## HfZrO4 (P-1), N on O's site, site 2i at 0.43 0.17 0.34
HSE results
remark: further charges may be stable
ZPL energy for electron capture by the 0 charge state: 3.36 eV
reorganization energy for electron capture by the q = 0 defect: 1.18 eV
avg. phonon energy (e⁻ capture at q = 0): 53 meV
lower bound on the HR factor for electron capture at charge 0: 22.2
classical nonradiative multiphonon (NMP) barrier for electron capture in charge state 0: 1.00 eV
emission maximum assuming radiative electron capture by a center of charge 0: 2.18 eV

## Ca-Ti-Rh compound CaTi2Rh2 (I4/mmm, no. 139)
r²SCAN results
average partial charge on calcium by Bader partitioning: 1.38 e
average partial charge on titanium by Bader partitioning: 1.25 e
average partial charge on rhodium by Bader partitioning: -1.94 e

## Li2Ga3SbO8 (R-3m)
r²SCAN results
electric field gradient (EFG) V_zz at lithium nuclei: -0.038 ×10²¹ V/m²
EFG asymmetry parameter η at the Li site: 0.00
absolute value of eQV_zz/h at the lithium nucleus: 0.037 MHz
Li NQR frequency ν_NQR (highest line): 0.019 MHz
electric field gradient (EFG) V_zz at gallium nuclei: -6.06 ×10²¹ V/m²
EFG asymmetry parameter η at the Ga site: 0.59

## GaAgCl3Br (P1, no. 1), uniaxially strained by +1% along [100]
PET-OMAD-S (machine-learned potential) results
atomic volume: 29.8 Å³/atom

## Ti5NbC5 (C2/m), (001) surface, ending in half a plane of Ti over TiC
r²SCAN results
Δz of surface Ti (positive away from the slab center): -0.20 Å

## protactinium plutonium bromide (PaPuBr6) (C2/m, no. 12)
r2SCAN+rVV10 results
DOS at E_F: 0.48 per eV per atom

## Ra3MgTaNbO9 (P3m1)
r²SCAN results
effective hole mass parallel to the ab plane: 2.5 m0
m_h* along c: 2.8 m0

## calcium protactinium molybdenum oxide (CaPaMo2O8) (I-4, no. 82)
r2SCAN+U results
electric field gradient (EFG) V_zz at calcium nuclei: 0.125 ×10²¹ V/m²
EFG asymmetry parameter η at the Ca site: 0.00
absolute value of eQV_zz/h at the calcium nucleus: 0.123 MHz
Ca NQR frequency ν_NQR (highest line): 0.026 MHz